{"compound": "6H-perovskite ZnBa3Sb2O9", "method": "r²SCAN", "compliances at 0 K (S11 + S12) [1/TPa]": 4.18, "compliances at 0 K (S13) [1/TPa]": -1.08, "compliances at 0 K (S33) [1/TPa]": 4.92}
{"compound": "Ag3O", "space_group": "P-31m", "method": "r²SCAN", "compliances at 0 K (S11 + S12) [1/TPa]": 11.1, "compliances at 0 K (S13) [1/TPa]": -6.98, "compliances at 0 K (S33) [1/TPa]": 15.0}
{"compound": "Cu2HgSnTe4", "space_group": "I-42m", "method": "r2SCAN+rVV10", "compliances at 0 K (S11 + S12) [1/TPa]": 18.3, "compliances at 0 K (S13) [1/TPa]": -11.7, "compliances at 0 K (S33) [1/TPa]": 29.7}